Computed values

According to r2SCAN+rVV10, Ba6Sb3O (Cmc21) has a volume magnetization μ0M of 0.024 T and a spin polarization at EF of 64 %.

At the r2SCAN level, TcLiKF6 (P-31c, No. 163) shows a volume magnetization μ0M of 0.25 T.

At the r2SCAN+U level, PuSrKCl6 (P-31c, No. 163) shows a volume magnetization μ0M of 0.19 T.

At the r2SCAN level, Pu3CaK4O8 (R-3m, No. 166) shows a volume magnetization μ0M of 0.60 T and a spin polarization at EF of 100 %.

At the r2SCAN level, Am2PuO6 (P-3m1, No. 164) shows a volume magnetization μ0M of 1.39 T and a spin polarization at EF of 100 %.

According to r2SCAN, PtPd4Fe4 (I4/mmm, No. 139) has a volume magnetization μ0M of 1.35 T and a spin polarization at EF of -63 %.

At the r2SCAN+rVV10 level, C12H10CuN4O11 (P-1, No. 2) shows a volume magnetization μ0M of 0.030 T.

At the r2SCAN level, Na3BaO8 (I4/mmm, No. 139) shows a volume magnetization μ0M of 0.21 T and a spin polarization at EF of -100 %.

At the r2SCAN level, Fe4TiY (F-43m, No. 216) shows a volume magnetization μ0M of 0.89 T and a spin polarization at EF of -30 %.

At the r2SCAN level, CrNp8S17 (C2/m) shows a volume magnetization μ0M of 0.57 T and a spin polarization at EF of 100 %.

At the r2SCAN+rVV10 level, C2H12CuN8O8 (C2/c, No. 15) shows a volume magnetization μ0M of 0.043 T.

At the r2SCAN level, RhInSr2O6 (Fm-3m, No. 225) shows a volume magnetization μ0M of 0.18 T and a spin polarization at EF of -100 %.

At the r2SCAN level, CoRhP (Pnma) shows a volume magnetization μ0M of 0.24 T and a spin polarization at EF of -47 %.

According to r2SCAN, Ga2ZnBa2 (Immm, No. 71) has a volume magnetization μ0M of 0.046 T and a spin polarization at EF of 6 %.

According to r2SCAN+rVV10, NpTl5Se4 (C2/m, No. 12) has a volume magnetization μ0M of 0.15 T and a spin polarization at EF of 48 %.

At the r2SCAN+U level, V3InO8 (P1, No. 1) shows a volume magnetization μ0M of 0.16 T.